| Compound | Symmetry | System | Functional | Remark | Result |
|---|---|---|---|---|---|
| Zn2SnSe4 | I-42m, #121 | In_{Sn}, on 1 of 5 sublattice sites | SevenNet-l3i5 (machine-learned potential) | - | substitution energy 0.05 eV |
| F-43m BeS (110)/R-3 CaPtF6 (01-12) junction | - | - | r2SCAN+rVV10 with HSE06 band edges | - | valence offset (film less substrate) 2.68 eV; conduction offset (film less substrate) 2.11 eV |
| HfSi2O6 | C2/c, #15 | - | r2SCAN+rVV10 | - | energy of formation -3.29 eV/atom |
| AgCuCdSiSe4 | I-4 | Cr on Cu's site | HSE06 hybrid DFT | - | transition level above valence band (+1/0) 0.94 eV; transition level below conduction band (+1/0) 0.43 eV |
| AuCr2HS4 | P-6m2 | - | r2SCAN meta-GGA | - | Neel temperature 107 K; mean field temperature 179 K; Curie Weiss temperature 81 K; magnon bandwidth 47 meV; fastest magnon speed 7.5 km/s; slowest magnon speed 2.3 km/s |
| TiRh2Ga | I4/mmm, #139 | - | HISS | - | calculated band gap 0.00 eV |
| K2LiPaO4 | P2/m | - | r2SCAN meta-GGA | - | mean electron mass 5.30 m_e |
| CoPtSnO6 | P42nm, #102 | - | r2SCAN+U | - | largest spin moment within a sphere 2.99 μB; best other order less best altermagnet -21 meV per magnetic atom |
| Ca2CrNb2O8 | P-1, #2 | - | r2SCAN+U | - | bulk modulus 96 GPa |
| tetragonal SrTiO3 | - | (V_{Sr}–H_{i}) defect complex | HSE06 hybrid DFT | sensitive to the host's soft mode; the perfect host can distort, which the reference lacks; the host may rearrange around v_Sr–H_i(+1) | transition level above valence band (+1/-1) 0.59 eV |
| Hf2Se3 | P21/m | (010) surface, 5.5 Å film | HSE06 hybrid DFT | doubtful: it includes the strain energy of another functional's geometry | surface energy 0.76 J/m2 |
| NbNiCu | P-6m2 | - | r2SCAN meta-GGA | - | bulk modulus 199 GPa |
| Ga5P3Se3 | Pmm2, #25 | electron transport | r2SCAN + SOC | - | Seebeck coefficient at 900 K (doping 1e+18 per cm³) -553 μV/K; Seebeck coefficient at 900 K (doping 1e+19 per cm³) -366 μV/K; Seebeck coefficient at 900 K (doping 1e+20 per cm³) -218 μV/K; Seebeck coefficient at 900 K (doping 1e+21 per cm³) -114 μV/K |
| Ba2ScGaO5 | Imma, #74 | - | r2SCAN meta-GGA | - | gap slope with pressure 7.4 meV/GPa; calculated gap slope with log volume -0.85 eV; calculated least direct gap slope with log volume -0.85 eV; hydrostatic bulk modulus 115 GPa |
| Sr2MgSO6 | Fm-3m, #225 | - | GW (G₀W₀@PBE) | - | calculated smallest direct gap 4.564 eV |
| CdHfGeO5 | C2/c, #15 | - | r2SCAN meta-GGA | - | hole mass (at 7° from [101]) 2.2 m_e; hole mass (at 2° from [10−1]) 6.2 m_e; hole mass (along b) 11 m_e |
| BaGa2Se4 | Cccm, #66 | p-type carriers | HSE06 + SOC | - | Seebeck coefficient at 300 K (doping 1e+18 per cm³) 506 μV/K; Seebeck coefficient at 300 K (doping 1e+19 per cm³) 315 μV/K; Seebeck coefficient at 300 K (doping 1e+20 per cm³) 163 μV/K; Seebeck coefficient at 300 K (doping 1e+21 per cm³) 58 μV/K |
| Sr2Mn2O4Se | Pnma, #62 | - | HSE06 hybrid DFT | - | calculated band gap 2.87 eV |
| Sr2Rh3 | Cmce, #64 | - | r2SCAN meta-GGA | - | interband ε2 (0.5 eV) 67; interband ε2 (0.75 eV) 51; interband ε2 (1 eV) 35; interband ε2 (1.25 eV) 24; interband ε2 (1.5 eV) 18; interband ε2 (2 eV) 16 |
| NaAg5F6 | C2/m, #12 | - | r2SCAN meta-GGA | - | electron mass (at 3° from a) 0.47 m_e; electron mass (at 3° from the normal to the ab plane) 0.50 m_e; electron mass (along b) 0.51 m_e |
| KBiCdBr6 | P-31c, #163 | - | r2SCAN+rVV10 shifted to the HSE06 gap | - | onset of direct absorption at 1 per μm 4.54 eV; calculated onset above band gap 0.15 eV; onset of direct absorption at 10 per μm 4.55 eV; direct absorption at 589 nm 0.00 per μm; efficiency of an ideal solar cell 0.5 μm thick by direct absorption 0.0 % |
| Li3PuO4 | I4/mmm, #139 | - | r2SCAN meta-GGA | - | energy of formation -2.59 eV/atom |
| Rh18Zn10SnB8 | P4/mbm | interstitial H | r2SCAN meta-GGA | - | volume that one added H atom takes up 3.9 Å³; change of the cell's net moment with one H atom added 0.00 μB |
| Be3Zn3SeTe5 | P3m1, #156 | B_{Be} (site 1 of 3), on 1 of 9 sublattice sites | r2SCAN meta-GGA | - | lattice constant a 4.101 Å; lattice constant c 20.20 Å; mean distance from the doped site to its 4 nearest neighbours 2.362 Å; change in volume per atom -0.605 % |
| C16H20CuN14 | P-1 | - | r2SCAN+rVV10 | - | energy above hull 221 meV/atom; cohesive energy 4.72 eV/atom; density 1.76 g/cm³ |
| Fe2GeSi(110) | P4/mmm, #123 | thickness t = 3.9 Å | HSE06 hybrid DFT | - | net moment 1.16 μB/atom |
| La2GeI2 | R-3m, #166 | - | r2SCAN+rVV10 | - | bulk over shear modulus 1.73; longitudinal sound speed 2.84 km/s; transverse sound speed 1.62 km/s; mean sound speed 1.80 km/s; Debye temperature 160 K; minimum lattice thermal conductivity 0.30 W/(m K) |
| ScWN3 | R3c, #161 | - | r2SCAN meta-GGA | - | field gradient Vzz (Sc) 2.03 ×10²¹ V/m²; field gradient's asymmetry (Sc) 0.00; quadrupole coupling size (Sc) 10.8 MHz; highest NQR line (Sc) 2.31 MHz; field gradient Vzz (W) 15.0 ×10²¹ V/m²; field gradient's asymmetry (W) 0.00 |
| Ta12MoO33 | C2, #5 | - | r2SCAN meta-GGA | - | elastic constant (C44) 55.4 GPa; elastic constant (C55) 97.8 GPa; elastic constant (C66) 52.2 GPa; elastic constant (C15) -53.9 GPa; elastic constant (C25) -3.6 GPa; elastic constant (C35) 59.9 GPa |
| SrAg2F4 | Cmmm, #65 | - | r2SCAN meta-GGA | - | mean Bader charge (Ag) 0.75 e; mean Bader charge (Sr) 1.71 e; mean Bader charge (F) -0.80 e |
| TiP | P63/mmc, #194 | - | r2SCAN meta-GGA | - | states at the Fermi level 0.39 per eV per atom |
| BaCuIO6 | P312, #149 | - | r2SCAN meta-GGA | - | distance to the next valence band of its spin 0.00 eV |